When Pt1 Sr1 Zn11 (C2/m, #12) is calculated with r2SCAN meta-GGA, the electronic DOS at the Fermi energy is 0.33 per eV per atom.

When the Sm_Tl + Tl_Sm antisite pair in Sm1 Te6 Tl9 (I4/m, #87) (charge: 0) is calculated with r2SCAN+rVV10, the formation energy of a close antisite pair is 0.52 eV.

We ran r2SCAN meta-GGA on the (110) surface of B2 YIr (Pm-3m) and found that its E_surf is 1.54 J/m².

We ran DFT (PBEsol) on Pb6 S5 (C2/m, #12) and found that its cell volume per atom is 26.7 Å³ per atom.

We ran r2SCAN meta-GGA on H1 N2 P1 (P2_12_12_1, #19) and found that its cell volume per atom is 9.7 Å³ per atom.

We ran r2SCAN+rVV10 on As1 Cd1 Sb1 Sn1(110) surface (Cc, #9) (Cd termination above As and, on the other side, Sb termination above Cd, Sb and Sn) and found that its mean specific surface energy is 0.63 J/m² and its mean direction-averaged surface stress (tensile positive) is 1.1 N/m.

We ran r2SCAN+U+rVV10 on Cl5 Fe1 Ni1 (C2/c, #15) and found that its depth of the other spin channel's band edge below the valence band maximum is 0.22 eV and its opposite-spin conduction band edge above the CBM is 1.07 eV.

We ran phonons at Γ and the response to a field (r2SCAN+rVV10) on Al1 Si2 Te6 Tl3 (P-31c, #163) (temperature: 600, bands: hse06, carriers: electrons, doping: 19) and found that its εs (AMSET input) is 19.0 and its effective PO phonon energy ħω_PO is 13 meV.

When the (001) surface of Cu2MgSiTe4 (I-42m) is calculated with r2SCAN+rVV10, the E_vac − E_VBM is 4.87 eV.

When cubic ScPd3(100) on cubic ZnGa2O4(100) is calculated with r2SCAN+rVV10, the smallest cross-interface atomic separation is 1.91 Å and the interfacial dipole shift is -1.70 eV.

When a fluorine dopant on a nitrogen site (F_N) (site 1 of 2) in γ-Nb4N3 (1 in every 15 substituted) is calculated with PBEsol+DMFT, the largest persistent d-electron local moment in the paramagnet is 0.085 μB and the largest instantaneous d-electron local moment is 1.629 μB.

When Al1 In1 Se4 Zn1 (I-4, #82) is calculated with r2SCAN and r2SCAN+rVV10 (remark: signs depend on the cell's orientation), the electro-optical coefficient r41 is 3.45 pm/V, the electro-optical coefficient r63 is 2.87 pm/V, the electro-optical coefficient r13 is -0.11 pm/V and the electro-optical coefficient r51 is -0.10 pm/V.

We ran DFT (PBEsol) on a (001) film of Zr3As2 (about 10 Å thick, with Ti for the outermost Zr) and found that its work function φ is 4.11 eV.

We ran r2SCAN meta-GGA on Ag4 S5 Se3 Si2 Zn2 (P1, #1) and found that its orientationally averaged effective hole mass (harmonic average) is 0.742 m_0, its polycrystalline shear modulus in the Voigt-Reuss-Hill approximation is 19.32 GPa, its Hill-averaged Young's modulus is 52.50 GPa, its highest phonon frequency at q = 0 for the cell used in the calculation is 506.9 cm^-1, its formation energy referenced to the Pc phases of Ag2ZnSiS4 and Ag2ZnSiSe4 is 0.622 meV per atom and its Poisson's ratio (Hill) is 0.359.

We ran r2SCAN meta-GGA on Os-189 Mossbauer data on Al1 Os2 Sc3 (P4/mmm, #123) and found that its δ(Os) relative to the ¹⁸⁹Ir source is -0.91 mm/s.

When Ba4 Cu3 O9 Y1 (Pm-3n, #223) is calculated with r2SCAN meta-GGA, the electronic DOS at the Fermi energy is 0.093 per eV per atom.

We ran r2SCAN+rVV10 on F3 Ge1 K1 (P2_1/m, #11) and found that its enthalpy of formation is -2.66 eV atom⁻¹.

When Rh1 V1 (Cmmm, #65) ((100) plane strained biaxially by +4.5%, remaining dimensions unchanged) is calculated with SevenNet-0 (machine-learned potential), the lowest optical phonon frequency at Γ (imaginary shown as negative) is 69.19 cm^-1.

We ran r2SCAN+U+rVV10 on NiSO3·6H2O (R3, #146) and found that its elastic constant C15 is 4.2 GPa.

When Tl3BO3 (P63/m) is calculated with r2SCAN meta-GGA, the B–O nearest-neighbor distance is 1.38 Å and the Tl–O nearest-neighbor distance is 2.46 Å.

We ran r2SCAN+rVV10 on C6H11Cl5OZr (P-1, #2) and found that its magnitude of e²qQ/h at the O site is 8.73 MHz and its highest pure quadrupole resonance frequency of oxygen is 2.57 MHz.

We ran r2SCAN+rVV10 on TiNbTe4 (P2/m) and found that its electronic DOS at the Fermi energy is 0.57 per eV per atom.

When Cu2 In2 S1 Se3 (C2, #5) is calculated with r2SCAN meta-GGA, the bulk modulus divided by modulus of rigidity is 2.63, the longitudinal sound velocity vL is 4.20 km s⁻¹, the shear-wave speed cs is 2.11 km s⁻¹, the Debye velocity is 2.37 km s⁻¹, the θ_Debye is 245 K and the minimum phonon thermal conductivity is 0.57 W/m·K.

We ran r2SCAN meta-GGA on As2 O8 Sr1 Zr1 (P-3m1, #164) (remark: has imaginary modes; without LO-TO splitting) and found that its maximum zone-center phonon frequency (no LO-TO splitting) is 994 cm^-1.

When Ba2Pb3O8 (C2/m) is calculated with r2SCAN meta-GGA, the enthalpy of formation is -1.69 eV atom⁻¹.

We ran r2SCAN+U on NpPuO6Br2 (C2/m) and found that its principal component of the electric field gradient at the bromine site is 57.2 ×10²¹ V/m², its asymmetry parameter of the electric field gradient at Br is 0.46, its magnitude of e²qQ/h at the Br site is 427 MHz and its highest pure quadrupole resonance frequency of bromine is 221 MHz.

When melt-quenched amorphous Se0.81Ge0.19 is calculated with r2SCAN with HSE06's shift (remark: a learned potential made the glass), the index of refraction (n) for 1550 nm light is 2.485.

When Ag1 La1 Se1 Te1 (P2_1/c, #14) is calculated with r2SCAN+rVV10 (remark: without LO-TO splitting), the maximum zone-center phonon frequency (no LO-TO splitting) is 175 cm^-1.

We ran r2SCAN meta-GGA on Al2 Si1 Te1(102) surface (I-42d, #122) and found that its E_surf is 0.77 J/m².

When Cl3 Ga1 In2 (P-1, #2) is calculated with r2SCAN+rVV10, the enthalpy of formation is -0.93 eV atom⁻¹.

When I on Se's site in BiIn2Se4 (P4/nnc) (in the growth that favours it most) is calculated with r2SCAN+rVV10 with HSE06 band edges (remark: further charges may be stable), the formation energy (charge +1, Fermi level at VBM) is -0.21 eV and the formation energy (charge -1, Fermi level at VBM) is 3.46 eV.

We ran r2SCAN meta-GGA on Ga1 O4 Ta1 (Cmmm, #65) and found that its dω/dP of the highest-frequency phonon is 5.2 cm-1/GPa, its −∂ln ν/∂ln V for the topmost phonon mode is 1.27, its minimum mode Grüneisen parameter γ_min (ω ≥ 50 cm-1) is -4.2 and its K is 206 GPa.